Simulation summary

Task: estimate the r2SCAN+rVV10 result for amorphous Sb₄₂Se₃₅Te₂₃ (remark: a learned potential made the glass; its conductivities tend to be high).
Answer: Cahill-Pohl minimum thermal conductivity at 300 K 0.25 W/(m K), Cahill-Pohl minimum thermal conductivity at high temperature 0.25 W/(m K), longitudinal speed of sound 2.26 km/s and transverse speed of sound 1.20 km/s

Task: estimate the r2SCAN+rVV10 result for orthorhombic AgPdSbSe₃ (P2₁2₁2₁).
Answer: hole mass (along a) 0.61 m_e, hole mass (along c) 1.1 m_e and hole mass (along b) 1.9 m_e

Task: estimate the r²SCAN result for Y-124 (Y-124).
Answer: plasma frequency 2.38 eV, rms Fermi velocity 4.43 ×10⁵ m/s, resistivity times mean free path 40.0 ×10⁻¹⁶ Ω m², lowest plasma frequency 0.53 eV, highest plasma frequency 3.94 eV and resistivity times mean free path along best axis 15.1 ×10⁻¹⁶ Ω m²

Task: estimate the r2SCAN+SOC result for valence-band holes in brownmillerite-type dicalcium aluminate.
Answer: Seebeck coefficient at 300 K (doping 1e+18 per cm³) 596 μV/K, Seebeck coefficient at 300 K (doping 1e+19 per cm³) 398 μV/K, Seebeck coefficient at 300 K (doping 1e+20 per cm³) 201 μV/K and Seebeck coefficient at 300 K (doping 1e+21 per cm³) 43 μV/K

Task: estimate the r2SCAN+rVV10 result for trigonal Nb₂CTeSe (P3m1).
Answer: resistivity times mean free path along worst axis 271 ×10⁻¹⁶ Ω m²

Q: What does r²SCAN give for Ca2MgMoO6 (P21/c) (at 600 K)?
A: The frequency below which heat is carried in 100 nm grains (50%) is 87 cm-1 and the frequency below which heat is carried in 100 nm grains (90%) is 314 cm-1.

Task: estimate the r²SCAN result for Sr3Ta2O8 (C2/c) (at 300 K).
Answer: cubic forces at classical thermal displacements percent of harmonic 15, four phonon percent of heat carrying phonons scattering 4 and tunnelling percent of conductivity 10

Q: What does r2SCAN+U give for the (110) surface of ZnMn3Al8O16 (P-4m2)?
A: The surface ionization energy is 5.0 eV.

Task: estimate the HSE12 result for rhombohedral Mg₂Sc₂Ag₃ (R3̄m).
Answer: computed band gap 0.0 eV

Task: estimate the r²SCAN result for MgTiIrPt (I-4m2).
Answer: mean Bader basin volume (Mg) 4.8 Å³, mean Bader basin volume (Ti) 9.2 Å³, mean Bader basin volume (Ir) 23.2 Å³ and mean Bader basin volume (Pt) 22.8 Å³

Task: estimate the r²SCAN result for orthorhombic Li₂AgZnF₈ (Cmmm).
Answer: interband ε2 (0.5 eV) 0.14, interband ε2 (0.75 eV) 2.3, interband ε2 (1 eV) 1.6, interband ε2 (1.25 eV) 0.58, interband ε2 (1.5 eV) 1.1 and interband ε2 (2 eV) 2.9

Q: What does r2SCAN+rVV10 give for rhombohedral YBr₃ (yttrium(III) bromide) (R3̄)?
A: The elastic constant (C11) is 27.7 GPa, the elastic constant (C12) is 13.0 GPa, the elastic constant (C13) is 4.1 GPa, the elastic constant (C33) is 19.9 GPa, the elastic constant (C44) is 5.1 GPa and the elastic constant (C14) is 0.0 GPa.

Task: estimate the r²SCAN result for double perovskite Sr₂ScTaO₆ (P2₁/c).
Answer: electron density of states mass 1.3 m_e, effective density of conduction states at 300 K 3.5e+19 per cm³, distance to the next conduction band 0.00 eV, hole mass 3.6 m_e, hole density of states mass 9.8 m_e and effective density of valence states at 300 K 7.7e+20 per cm³

Q: What does r²SCAN give for tetragonal AgCuPS₄ (I4̄) ((001) biaxial strain, ε = +0.75%) (remark: doubtful: the average over energy may be far from the value at the Fermi level itself, and can even change the other way)?
A: The density of states within about 0.2 eV of the Fermi level is 0.624 states/eV per atom.

Q: What does r2SCAN+rVV10 give for NaBiMnSe3 (P21/m)?
A: The energy above hull is 60 meV/atom, the cohesive energy is 3.36 eV/atom, the density is 5.33 g/cm³ and the formation energy with spin-orbit coupling is -0.774 eV/atom.

Task: estimate the r²SCAN result for triclinic V₇S₈ (P1̄) (at a temperature of 300 K).
Answer: frequency below which heat is carried (50%) 77 cm-1 and frequency below which heat is carried (90%) 143 cm-1

Q: What does r²SCAN give for Ca2AuGa (Amm2) (remark: metallic, and in good metals electrons carry most of the heat)?
A: The bulk over shear modulus is 3.32, the longitudinal sound speed is 3.27 km/s, the transverse sound speed is 1.51 km/s, the mean sound speed is 1.71 km/s, the Debye temperature is 172 K and the minimum lattice thermal conductivity is 0.40 W/(m K).

Q: What does r2SCAN+rVV10 give for GaAl4Sb5 (Imm2) (remark: without LO-TO splitting)?
A: The highest zone-center phonon is 327 cm⁻¹.

Task: estimate the PET-OMat-S (machine-learned potential) result for cubic SrPdTe (F4̄3m) (remark: without LO-TO splitting).
Answer: highest zone-center phonon 136 cm⁻¹

Task: estimate the DFT-LDA result for tetragonal CaCoNiSi₂ (I4̄m2).
Answer: formation energy -0.7 eV per atom

Task: estimate the r2SCAN with HSE06 band edges result for a C(O) center in cuprite (dicopper oxide).
Answer: unpaired electrons (charge +2) 0.00, unpaired electrons (charge +1) 1, unpaired electrons (charge 0) 0.00, unpaired electrons (charge -1) 1 and unpaired electrons (charge -2) 0.00

Task: estimate the HSE result for CuFe(PO4)2 (P21/m).
Answer: sizes of the largest moments within atomic spheres (Fe) 4.03 μB

Task: estimate the SevenNet-l3i5 (machine-learned potential) result for hexagonal HfZr₂ (P6/mmm).
Answer: volume 23 Å³ per atom

Q: What does r²SCAN give for a neutral Ag vacancy in Ag6GeO4(SO4) (I41/amd) (site 8e at 0 0.25 0.11, Ag-rich)?
A: The unrelaxed formation energy is 0.98 eV and the change of net moment is 0.0 μB.